Task: estimate the GGA-PBEsol result for Zn3SSe2 (P-3m1).
Answer: unit cell volume (6 atoms) 104.9 Å³ and volume per atom 17.48 Å³